Computed values

We ran HSE06 on ThSiO4 (I41/amd) and found that its net magnetic moment is 0.00 μB/formula unit.
We ran PBEsol on hexagonal CrCsI3 (P6_3/mmc, no. 194) and found that its magnetic moment is 4.0 μB/formula unit.
When MnVO4 (Imma) is calculated with r²SCAN+U, the net moment is 0.00 μB/formula unit.
We ran LDA on rhombohedral Pd3Te2 (R32, no. 155) and found that its net magnetic moment is 0.00 μB per formula unit.
We ran r2SCAN on ilmenite-type ZnGeO3 and found that its magnetic moment is 0.00 μB per formula unit.
We ran r2SCAN on Zr3Ta2C5 (R-3m) and found that its total spin moment per formula unit is 0.00 μB.
We ran r²SCAN+D3(BJ) on trigonal VHfBr6 (P-31m, no. 162) and found that its net moment per formula unit is 0.00 μB.
We ran r2SCAN on Ta2O3 (P4/mmm) and found that its magnetic moment per formula unit is 0.00 μB.
We ran r2SCAN on Ag2MgSiSe4 (Pc) and found that its total spin moment is 0.00 μB per formula unit.
We ran r2SCAN on Y2MoN4 (Pnma) and found that its total spin moment is 0.00 μB/formula unit.
We ran r2SCAN on hexagonal Cd2Sr (P6_3/mmc, no. 194) and found that its total spin moment is 0.00 μB/formula unit.
When tetragonal AlMg2CuTe4 (I-4, no. 82) is calculated with r2SCAN, the magnetic moment is 0.00 μB per formula unit.
We ran r2SCAN on LiMgAgSn (F-43m) and found that its total spin moment per formula unit is 0.00 μB.
When Mn2Li3Au3 (Pmmm) is calculated with HISS (remark: not the ground state), the net magnetic moment is 9.53 μB/formula unit.
We ran r2SCAN on orthorhombic Sc2ErLaO6 (Pmc2_1, no. 26) (remark: 4f moments left out) and found that its total spin moment is 0.00 μB per formula unit.
We ran r²SCAN+rVV10 on rhombohedral SmKO2 (R-3m, no. 166) (remark: 4f moments left out) and found that its total magnetic moment per formula unit is 0.00 μB.
When tetragonal Fe2MgO3 (I4/mmm, no. 139) is calculated with LDA (remark: another spin order may be lower), the magnetic moment is 8.00 μB per formula unit.
When tetragonal Co5Rh3 (I-4m2, no. 119) is calculated with PBEsol (remark: another spin order may be lower), the net magnetic moment is 9.10 μB/formula unit.
We ran r2SCAN on Ti2Ni2IrCuAl2 (P-4m2) and found that its total magnetic moment per formula unit is 0.00 μB.
We ran HSE06 on trigonal RhAlGaFeO6 (P3m1, no. 156) and found that its magnetic moment per formula unit is 0.00 μB.
We ran r2SCAN on rhombohedral Be6Ni12Ba (R-3m, no. 166) and found that its magnetic moment is 0.00 μB/formula unit.
When CsNa2Gd2(BO3)(PO4)2 (Cmcm) is calculated with r2SCAN, the total spin moment is 0.00 μB/formula unit.
We ran r2SCAN on hexagonal V5P3N (P6_3/mcm, no. 193) and found that its total magnetic moment per formula unit is 0.00 μB.
When Fe3Si (Fm-3m) is calculated with PBE, the net moment m per formula unit is 4.99 μB.
When monoclinic Cr2Se2S (C2/c, no. 15) is calculated with r²SCAN+rVV10, the net moment per formula unit is 6.0 μB.
We ran r2SCAN on hexagonal Mn12Sc2P7 (P-6, no. 174) and found that its magnetic moment is 0.00 μB per formula unit.
We ran WC on CuAu-I-type NiMn and found that its total magnetic moment is 0.00 μB per formula unit.
When monoclinic Al2AgLiTe4 (Pc, no. 7) is calculated with r²SCAN+rVV10, the M_tot is 0.00 μB per formula unit.
We ran LDA on tetragonal Au5Co3 (P4mm, no. 99) (remark: another spin order may be lower) and found that its net magnetic moment is 5.15 μB per formula unit.
When monoclinic BaTe2O5 (P2_1/c, no. 14) is calculated with r2SCAN, the magnetic moment is 0.00 μB per formula unit.
When tetragonal Pd3Fe (P4/mmm, no. 123) is calculated with r2SCAN, the net moment m per formula unit is 0.00 μB.
We ran r2SCAN on tetragonal Ru2TbB2 (I4/mmm, no. 139) (remark: another spin order may be lower) and found that its net magnetic moment is 6.19 μB per formula unit.